DFT results

Cu2 O4 Sn1 [Fd-3m]; DFT-PBEsol (remark: another spin order may be lower); net magnetic moment 2.01 μB/formula unit
H2 In1 Rb1 [Pmma]; DFT-r2SCAN; total spin moment per formula unit 0.00 μB
As1 Bi3 Mn4 [P-6m2]; DFT-PBE (remark: other calculations of this phase find no net moment); magnetic moment 13.70 μB per formula unit
Ca1 Fe4 Ge4 Sr1 [Cmmm]; PBEsol+SOC (remark: another spin order may be lower); net moment 7.56 μB/formula unit
antifluorite potassium monoxide; r2SCAN+rVV10; magnetic moment 0.00 μB per formula unit
Cu2 Mn1 O4 Sn1 [P2/m]; DFT-r2SCAN; magnetic moment 0.00 μB per formula unit
Co3 Pd2 [R-3m]; DFT (LDA) (remark: another spin order may be lower); total magnetic moment 5.83 μB per formula unit
Na5 O4 Y1 [Pmmn]; r2SCAN+rVV10; net magnetic moment 0.00 μB per formula unit